Computed values

Cs3GeCl6 [No. 14]; r2SCAN+rVV10; magnetic moment per atom 0.00 μ_B/atom
V6CoAu [No. 200]; r2SCAN meta-GGA; magnetic moment per atom 0.06 μ_B/atom
Li5Ag4CuSc6In4O20 [No. 12]; r2SCAN meta-GGA; magnetic moment per atom 0.00 μ_B/atom
BaGaON [No. 61]; r2SCAN meta-GGA; magnetic moment per atom 0.00 μ_B/atom